First-principles data

Calculations on Cu₃Zn₄Al (C2/m) with r2SCAN meta-GGA yield an interband imaginary permittivity ε″ at 3 eV of 14 and an interband imaginary permittivity ε″ at 5 eV of 5.4.

Calculations on Mg₄TaNb₃N₈ (R-3m) with r2SCAN meta-GGA yield an average volume per atom of 10 A^3/atom.

Calculations on lintisite (Na₃LiTi₂Si₄O₁₄·2H₂O) with r2SCAN meta-GGA yield an average volume per atom of 11 A^3/atom.

With r2SCAN meta-GGA, we obtain for Sc₄RhPd₂Ag (R-3m) a stiffness coefficient c11 of 173 GPa, a stiffness coefficient c12 of 91.6 GPa, a stiffness coefficient c13 of 85.9 GPa, a stiffness coefficient c33 of 172 GPa, a stiffness coefficient c44 of 43.8 GPa and a stiffness coefficient c14 of -2.6 GPa.

Calculations on NaSc(SO₄)₂ (C2/m) with r2SCAN meta-GGA yield a stiffness coefficient c44 of 31.2 GPa, a stiffness coefficient c55 of 21.5 GPa, a stiffness coefficient c66 of 31.6 GPa, a stiffness coefficient c15 of 9.9 GPa, a stiffness coefficient c25 of 12.4 GPa and a stiffness coefficient c35 of 7.3 GPa.

With r2SCAN+U+rVV10 shifted to the HSE06 gap, we obtain for CrF5 (C2/c) a RI at 589 nm (along c) of 1.82, a n (E ∥ b, λ = 589 nm) of 2.07 and a refractive index at 589 nm normal to the bc plane of 2.15.

With r2SCAN+rVV10, we obtain for Ca₄RhCuZn₂ (P-6m2) a spectral reflectance R(λ) at 450 nm of 51 %, a spectral reflectance R(λ) at 550 nm of 61 %, a spectral reflectance R(λ) at 633 nm of 65 % and a spectral reflectance R(λ) at 650 nm of 66 %.

Calculations on a boron-site vacancy in c-BN with HSE06 hybrid DFT yield a net spin moment at charge 0 of 3 μ_B, a net spin moment at charge -1 of 2 μ_B and a net spin moment at charge -2 of 1 μ_B.

Calculations on Sr₂IrTaO₆ (C2/m) with r2SCAN meta-GGA yield a vibrational frequency with the highest IR intensity of 602 1/cm, an IR intensity of the most intense mode of 2508 km/mol, a total infrared intensity of 11501 km/mol and a frequency of the highest polar LO mode of 766 1/cm.

With r2SCAN meta-GGA, we obtain for V₄SiSe₄S₄ (F-43m) a Vzz(V) of -2.31 ×10²¹ V/m², a ηQ(V) of 0.25, an abs(CQ) for V of 2.91 MHz, a max. NQR freq. (V) of 0.619 MHz, a Vzz(Si) of 0.071 ×10²¹ V/m² and a ηQ(Si) of 0.00.

Calculations on YCmO₄ (R-3m) with r2SCAN meta-GGA yield a Vzz(Y) of -1.09 ×10²¹ V/m² and a ηQ(Y) of 0.00.

With r2SCAN meta-GGA, we obtain for PrNiIn₄ (Cmcm) a stiffness coefficient c11 of 122 GPa, a stiffness coefficient c12 of 42.5 GPa, a stiffness coefficient c13 of 62.3 GPa, a stiffness coefficient c22 of 122 GPa, a stiffness coefficient c23 of 51.8 GPa and a stiffness coefficient c33 of 107 GPa.

Calculations on Ac₂O₂(SO₄) (C2/c) with r2SCAN meta-GGA yield a conduction-band density-of-states effective mass of 0.46 m0, an effective density of states in the conduction band at 300 K of 7.8e+18 cm^-3, a ΔE to next CB of 0.45 eV, an effective mass (holes) of 2.8 m0, a DOS effective mass m*_DOS (holes) of 11 m0 and a NV (300 K) of 9.1e+20 cm^-3.

Calculations on RbIn(SeO₄)₂ (R-3) with r2SCAN meta-GGA yield a mean Bader charge on rubidium atoms of 0.91 e, a mean Bader charge on indium atoms of 2.12 e, a mean Bader charge on selenium atoms of 2.99 e and a mean Bader charge on oxygen atoms of -1.13 e.

With r2SCAN+rVV10, we obtain for InSn₄Se₅ (Immm) an average volume per atom of 26 A^3/atom.

With r2SCAN+rVV10, we obtain for Nb3Tc2 (P4/mmm) a shear modulus G of 106.1 GPa and an elastic modulus of 277 GPa.

With PET-OMat-S (machine-learned potential), we obtain for Ga substituting for Al (site 2 of 3) in Ru6Al5P (C2/m) (1 in 10) a ΔE_sub of 0.9 eV.

Calculations on Ta₃W₂Cu (P4/mmm) with DFT (PBEsol) yield an average volume per atom of 16 A^3/atom.

Calculations on KAu₂O₄ (I4₁/a) with r2SCAN meta-GGA yield an Au 5d PDOS at EF (states/eV/Au atom) of 0.26 and an O 2p PDOS at EF (states/eV/O atom) of 0.42.

Calculations on Ti₂Pt₂InSb (I-42d) (at 600 K) with r2SCAN meta-GGA yield an a-axis κph within one 100 nm crystallite of 3.8 W/(m·K), a b-axis lattice thermal conductivity of a single 100 nm grain of 3.8 W/(m·K) and a lattice thermal conductivity along the c axis within a single 100 nm grain of 3.7 W/(m·K).

With r2SCAN meta-GGA, we obtain for Hf₂ON₂ (P1) an energy separation between the two highest valence bands of 0.21 eV.

With r2SCAN meta-GGA, we obtain for double perovskite Sr₂InOsO₆ a max. phonon frequency of 777 1/cm, a mean vibrational frequency of 306 1/cm, a Debye temperature from the first moment of the phonon density of states of 586 K, a maximum phonon gap of 72 1/cm, a vibrational zero-point energy of 56.8 meV per atom and a cV(298 K) of 0.352 J/(g K).

With HSE06 with spin–orbit coupling, we obtain for electrons in Ca2MgWO6 (P21/c) a Seebeck coefficient S at T = 900 K and doping concentration 1e+18 cm⁻³ of -792 μV/K, a Seebeck coefficient S at T = 900 K and doping concentration 1e+19 cm⁻³ of -594 μV/K, a Seebeck coefficient S at T = 900 K and doping concentration 1e+20 cm⁻³ of -397 μV/K and a Seebeck coefficient S at T = 900 K and doping concentration 1e+21 cm⁻³ of -210 μV/K.

Calculations on KAgZrF₆ (P312) (at 20 GPa) with DFT (PBEsol) yield a theoretical bandgap of 1.9 eV.